r²SCAN predicts that trigonal Co6GeSi (P-3m1) has a unit cell volume of 175.8 Å³, a number of formula units Z of 2 and a volume per atom of 10.99 Å³. r²SCAN gives rhombohedral In4SmTe5 (R-3m) a unit cell volume (hexagonal axes) of 978.3 Å³ and a number of atoms in the cell of 30. DFT-LDA gives face-centered cubic Nb a unit cell volume of 70.84 Å³ and a number of atoms in the cell of 4. DFT-LDA gives CsCl-type RuTi a unit cell volume (Z = 1) of 27.78 Å³ and a volume per atom of 13.89 Å³.